{"formula": "rhombohedral KHf2(AsO4)3", "sg": "R-3c, #167", "xc": "r2SCAN shifted to the HSE06 gap", "refractive index at 589 nm (across c)": 1.69, "refractive index at 589 nm (along c)": 1.71}